Calculated properties

Mn<sub>5</sub>Co<sub>6</sub>Ga (space group Cmmm) | DFT-r2SCAN | unit cell volume: 274.3 Å³ | number of formula units Z: 2
Ca<sub>2</sub>Ge<sub>3</sub> (space group P2<sub>1</sub>/m) | DFT-r2SCAN | unit cell volume: 968.0 Å³ | number of formula units Z: 8
Mg<sub>3</sub>AlB<sub>8</sub> (space group P6/mmm) | DFT-PBEsol | unit cell volume (Z = 1): 110.2 Å³
CaZnSn (space group P6<sub>3</sub>/mmc) | DFT-r2SCAN | unit cell volume (6 atoms): 150.5 Å³
RbO2Cl (space group Cmcm) | DFT (LDA) | unit cell volume (Z = 4): 290.7 Å³
BaVNiP<sub>2</sub> (space group I-4m2) | DFT-r2SCAN | unit cell volume: 194.8 Å³ | number of atoms in the cell: 10 | volume per atom: 19.48 Å³
CuIn<sub>3</sub>As<sub>2</sub>Se<sub>2</sub> (space group P-4m2) | DFT-r2SCAN | unit cell volume (8 atoms): 212.0 Å³ | volume per atom: 26.50 Å³
Au2In2SnSb (space group R3m) | r²SCAN+rVV10 | unit cell volume (hexagonal axes): 438.9 Å³ | number of atoms in the cell: 18 | volume per atom: 24.38 Å³
Co<sub>2</sub>B (space group I4/mcm) | PET-OMat-S (machine-learned potential) | unit cell volume: 103.9 Å³ | number of formula units Z: 4 | volume per atom: 8.658 Å³
ZnO (space group P42/mmc) | DFT-PBE | unit cell volume (Z = 2): 49.53 Å³ | volume per atom: 12.38 Å³
ordered W<sub>0.5</sub>Mo<sub>0.5</sub>O<sub>3</sub> (space group Pmn2<sub>1</sub>) | r²SCAN+U | unit cell volume (16 atoms): 214.2 Å³
TiAl (space group Pnma) | PET-OMAD-S (machine-learned potential) | unit cell volume (Z = 4): 127.0 Å³